| Compound | Symmetry | Functional | Lowest Γ-point phonon frequency excluding acoustic modes (imaginary reported as negative) [1/cm] | Average linear thermal expansion coefficient at room temperature [10⁻⁶/K] | Average Grüneisen parameter at room temperature | Isobaric heat capacity C_p at room temperature [J/(mol K)] | Entropy at 298.15 K [J/(mol K)] |
|---|---|---|---|---|---|---|---|
| CrB-type HfAl | - | DFT (PBEsol) | 88.31 | 8.307 | 1.482 | 46.90 | 63.58 |
| AgAl3As2Se2 | P-4m2 | r2SCAN meta-GGA | 37.48 | 5.343 | 0.679 | 181.04 | 257.28 |